Calculated properties

We ran r²SCAN+rVV10 on BaTh2P3 (P63/mmc) and found that its dNN(Th–P) is 2.89 Å and its dNN(Ba–P) is 3.25 Å.
When Tl3BO3 (P63/m) is calculated with DFT-PBEsol, the minimum optical phonon frequency ω_min at the Γ point (imaginary modes negative) is 19.51 cm⁻¹, the one-third of the trace of the high-frequency dielectric tensor is 6.506 and the n_avg (long-wavelength limit, mean over directions) is 2.551.
When orthorhombic CdPb4S5 (Immm) is calculated with DFT (LDA), the calculated minimum direct band gap is 0.565 eV.
When Ti5NbCo4 (P4/mmm) is calculated with DFT-r2SCAN, the volume per atom is 14 Å3/atom.
We ran DFT-r2SCAN on rhombohedral Sc3In3TiSe8 (R-3m) and found that its minimum optical phonon frequency ω_min at the Γ point (imaginary modes negative) is 29.39 cm⁻¹.
We ran r²SCAN+rVV10 on ZrN(100) [Fm-3m] grown on CsPbCl3(100) [Pm-3m] and found that its shortest interatomic distance across the interface is 2.59 Å.
We ran DFT-r2SCAN on KTlSn2F6 (C2/c) and found that its energy above the hull (EAH) is 42 meV/atom, its cohesion energy is 3.91 eV per atom, its crystallographic density Dx is 4.88 g/cm³ and its DFT+SOC formation energy is -2.410 eV per atom.
When the (311) surface plane of cubic TlInCl2 (P213) is calculated with r²SCAN+rVV10, the surface energy per unit area is 0.3 J m⁻².
We ran DFT-HSE06 on fluorine in an interstitial position in non-crystalline Hf18.18N18.18O45.45Si18.18 (site average at EF = Ev, μ from the F2 molecule) (remark: this method failed its lab check in oxides; a learned potential made the glass) and found that its defect formation energy E_f in the -1 charge state is -1.16 eV.
When LiBiSc2Mo6O24 (P21) is calculated with DFT-r2SCAN, the crystallographic density Dx is 3.58 g/cm³, the E_hull (compound itself excluded from the hull) is 68 meV/atom and the cohesion energy is 5.58 eV per atom.
We ran DFT-r2SCAN on rhombohedral AgCrSe2 (R-3m) and found that its E(VB) − E(VB−1) in the spin channel of the valence-band maximum is 0.00 eV.
We ran DFT-r2SCAN on monoclinic NaSrBO3 (P21/c) and found that its highest infrared-active longitudinal optical mode frequency is 1365 cm⁻¹.